Computed values

tetragonal LaOCl(001) deposited on cubic Si(110), lattice match 2
functional: r2SCAN+rVV10
work of separation (WoS): 0.359 J/m2
shortest interatomic distance across the interface: 2.27 Å
interfacial dipole energy: -1.14 eV

L21 Co2FeAl(111) deposited on cubic BaSe(100)
functional: r2SCAN+rVV10
remark: this method failed a lab check: work of separation
work of separation (WoS): 1.06 J/m2

Pm-3m PrHg(110) on Pm-3m RuAl(110)
functional: r2SCAN+rVV10
work of separation (WoS): 3.05 J/m2
shortest interatomic distance across the interface: 2.79 Å
work function difference (PrHg minus RuAl): -1.70 eV

monoclinic Ba3As14(001) deposited on rhombohedral SrNiF6(10-10)
functional: r2SCAN+rVV10
work of separation (WoS): 1.02 J/m2
shortest interatomic distance across the interface: 2.18 Å
interfacial dipole energy: -1.94 eV